Computed values

Q: What does GGA-PBEsol give for Ca4Se3O [Pm-3m, #221] (remark: doubtful: the cell and its end members may not have kept one structure)?
A: The ΔH_mix relative to CaO (Fm-3m) and CaSe (Fm-3m) is 258.6 meV atom⁻¹.